DFT results

Task: estimate the r²SCAN result for V3FeGa2 (Cmmm).
Answer: magnetic moment 0.00 μB/formula unit

Q: What does r²SCAN+rVV10 give for Fe1 Mo2 O8 Rb1 (P3̄m1, no. 164) (remark: in its own antiferromagnetic order)?
A: The magnetic moment is 0.00 μB/formula unit.

Q: What does r²SCAN+rVV10 give for PbGe3 (P-4m2)?
A: The magnetic moment is 0.00 μB/formula unit.

Task: estimate the HSE result for Bi2Fe4O9 (Pbam).
Answer: magnetic moment 0.00 μB/formula unit

Q: What does r²SCAN+U give for Cu1 K2 N6 O12 Pb1 (Fmmm, no. 69)?
A: The magnetic moment is 0.00 μB/formula unit.

Q: What does r²SCAN give for In1 Pd6 Pt1 (C2/m, no. 12)?
A: The magnetic moment is 0.00 μB/formula unit.

Q: What does r²SCAN+rVV10 give for RuReCl7 (C2)?
A: The magnetic moment is 0.00 μB/formula unit.

Task: estimate the r²SCAN+rVV10 result for Ag1 Ga1 S4 Sn1 (I4̄, no. 82).
Answer: magnetic moment 0.00 μB/formula unit